DFT results

crystal, space group, theory, remark, result
tetragonal TiCo₂Cu, P4/mmm, r2SCAN, -, net magnetic moment 0.89 μB per formula unit
delta′-Ti₂N, -, r2SCAN, -, total magnetic moment 0.00 μB/formula unit
tetragonal Ba₂Mn₂O₅, I4₁/amd, r2SCAN, -, net moment 0.00 μB/formula unit
tetragonal LiFeBr₄, I-4, r2SCAN, other calculations of this phase find no net moment, net magnetic moment 5.00 μB per formula unit
tetragonal Pd₃Pt₁₂Zn, P4/mmm, r2SCAN, -, net magnetic moment 1.68 μB per formula unit
trigonal Ti₂VS₂Se₄, P3m1, sX-LDA, another spin order may be lower, total magnetic moment 1.00 μB per formula unit
rhombohedral La₃MgFe₈, R3m, r2SCAN, -, total spin moment 17.13 μB per formula unit
inverse Heusler Mn₂NiSn, -, r²SCAN+rVV10, -, total spin moment 0.3 μB per formula unit
orthorhombic Ba₃Ga₃Si, Imm2, r2SCAN, -, magnetic moment per formula unit 0.36 μB
cubic Hg₃S₂F₂, I2₁3, r²SCAN+rVV10, -, magnetic moment 0.00 μB/formula unit
tetragonal MnPt₇, I4/mmm, r²SCAN-L, -, total magnetic moment per formula unit 0.00 μB
hexagonal NbS, P-6m2, PBEsol, -, total magnetic moment per formula unit 0.00 μB
hexagonal Lu₄GeC₂Sb, P-6m2, r²SCAN+rVV10, -, net moment per formula unit 0.00 μB
Sc2BO, P-3m1, r2SCAN, -, total spin moment 0.00 μB/formula unit
tetragonal Co₂AuBe₂, I4/mmm, r2SCAN, -, total magnetic moment per formula unit 3.2 μB
monoclinic Ti₉Al₄Ga₂, Cm, PBEsol, another spin order may be lower, magnetic moment per formula unit 2.32 μB
orthorhombic Co₂TiAg, Pmm2, r2SCAN, doubtful; another spin order may be lower, magnetic moment 1.89 μB/formula unit
orthorhombic Mn₂Fe₅Pd, Imm2, HSE06, "not the ground state; doubtful: the cells may be in different spin or electronic states, so their differences needn't come from the stated change", net moment 15.15 μB/formula unit
monoclinic K₂SrNpS₄, P2/m, r²SCAN+rVV10, -, total magnetic moment 3.00 μB per formula unit
monoclinic Ti₂MnS₆, C2/m, TASK, other calculations of this phase find no net moment, net magnetic moment 3.00 μB per formula unit
CsAlTiO4, Imm2, r2SCAN, -, net moment per formula unit 0.00 μB
tetragonal Zn₂SiTe₄, I-4, HSE06, -, magnetic moment 0.00 μB/formula unit
tetragonal Lu₄GeSe₃, I4/mmm, r²SCAN+rVV10, -, net magnetic moment 0.00 μB/formula unit
rhombohedral BaSrS₂, R-3m, HSEsol, -, total magnetic moment per formula unit 0.00 μB